When CsNa4Ag3F12 (Im-3) is calculated with r2SCAN meta-GGA, the Bader volume averaged over Cs sites is 30.2 Å^3, the Bader volume averaged over Na sites is 7.8 Å^3, the Bader volume averaged over Ag sites is 16.4 Å^3 and the Bader volume averaged over F sites is 15.0 Å^3.
We ran r2SCAN meta-GGA on La12GeSi5 (Immm) and found that its Néel temperature is 39 K, its mean-field critical temperature is 51 K, its paramagnetic Curie–Weiss temperature is -10 K and its energy width of the spin-wave spectrum is 58 meV.
We ran r2SCAN+rVV10 on C6H16B10 (P-1) and found that its hole effective mass along a direction 16° from [1−10] is 8.4 mₑ and its effective mass of holes at 6° to the c-axis is 30 mₑ.
We ran r2SCAN meta-GGA on Rh2PtSb (P4/mmm, #123) and found that its ΔH_f is -0.3 eV/atom.